First-principles data

According to GGA-PBE, tetragonal YbZr₃Ag₂ intermetallic (P4/mmm) has a mass per unit volume of 8.16 g/cm³, an energy relative to the most stable decomposition products of 45 meV/atom, a cohesive energy Ec of 4.35 eV atom⁻¹ and an electronic density of states at the Fermi level N(EF) of 0.99 per eV per atom.
At the r²SCAN level, hexagonal ytterbium zinc germanide YbZnGe (P6₃/mmc) shows a mass per unit volume of 8.53 g/cm³, an energy relative to the most stable decomposition products of -55 meV/atom, a cohesive energy Ec of 3.11 eV atom⁻¹ and an electronic density of states at the Fermi level N(EF) of 0.42 per eV per atom.
At the r²SCAN level, hexagonal HfPtAl intermetallic (P6̄2m) shows a mass per unit volume of 12.75 g/cm³, an energy relative to the most stable decomposition products of 8 meV/atom, a cohesive energy Ec of 6.32 eV atom⁻¹ and an electronic density of states at the Fermi level N(EF) of 0.66 per eV per atom.
According to r²SCAN, NdYOs3Si3 (P4/nmm) (no spin) has a mass per unit volume of 10.16 g/cm³ and an electronic density of states at the Fermi level N(EF) of 0.611 per eV per atom.
At the GGA-PBE level, trigonal hafnium tin sulfide Hf₂SnS₅ (P3m1) shows a mass per unit volume of 4.62 g/cm³, an energy relative to the most stable decomposition products of 36 meV/atom and a cohesive energy Ec of 5.18 eV atom⁻¹.
According to r²SCAN, ThCr2Si2-type BaCo₂As₂ (I4/mmm) has a mass per unit volume of 6.80 g/cm³, a cohesive energy Ec of 4.08 eV atom⁻¹ and an electronic density of states at the Fermi level N(EF) of 0.552 per eV per atom.
According to GGA-PBE, orthorhombic PdSn intermetallic (Pnma) has a mass per unit volume of 9.35 g/cm³, an energy relative to the most stable decomposition products of -40 meV/atom, a cohesive energy Ec of 3.96 eV atom⁻¹ and an electronic density of states at the Fermi level N(EF) of 0.27 per eV per atom.
At the GGA-PBEsol level, PbSnSb2Te2 (P3m1) shows a mass per unit volume of 7.26 g/cm³ and an electronic density of states at the Fermi level N(EF) of 0.07 per eV per atom.
According to r²SCAN+rVV10, cubic Na₄SiS₄ (P4̄3m) has a mass per unit volume of 2.03 g/cm³, an energy relative to the most stable decomposition products of 295 meV/atom and a cohesive energy Ec of 3.38 eV atom⁻¹.
According to r²SCAN, tetragonal strontium lutetium beryllium oxide SrLu₂BeO₅ (I4/mcm) has a mass per unit volume of 8.64 g/cm³, an energy relative to the most stable decomposition products of 26 meV/atom and a cohesive energy Ec of 6.62 eV atom⁻¹.
At the GGA-PBE level, orthorhombic barium arsenide BaAs (Pnma) shows a mass per unit volume of 5.20 g/cm³, an energy relative to the most stable decomposition products of 190 meV/atom, a cohesive energy Ec of 3.32 eV atom⁻¹ and an electronic density of states at the Fermi level N(EF) of 0.81 per eV per atom.
According to r²SCAN+rVV10, Na3AgS2 (Ibam) has a mass per unit volume of 2.94 g/cm³, an energy relative to the most stable decomposition products of -6 meV/atom and a cohesive energy Ec of 3.13 eV atom⁻¹.
At the GGA-PBEsol level, cubic MgRh₂Sn intermetallic (Fm3̄m) shows a mass per unit volume of 9.44 g/cm³ and an electronic density of states at the Fermi level N(EF) of 0.46 per eV per atom.
At the optB86b-vdW level, tetragonal barium rhodium silicide BaRhSi (P4/nmm) shows a mass per unit volume of 5.49 g/cm³ and an electronic density of states at the Fermi level N(EF) of 0.82 per eV per atom.
According to r²SCAN, tetragonal Rb₂KScF₆ has a mass per unit volume of 3.38 g/cm³, an energy relative to the most stable decomposition products of -14 meV/atom and a cohesive energy Ec of 4.73 eV atom⁻¹.
According to r²SCAN+rVV10, trigonal Hf₂NH₂ (P3̄m1) has a mass per unit volume of 12.81 g/cm³, an energy relative to the most stable decomposition products of 18 meV/atom, a cohesive energy Ec of 5.69 eV atom⁻¹ and an electronic density of states at the Fermi level N(EF) of 0.28 per eV per atom.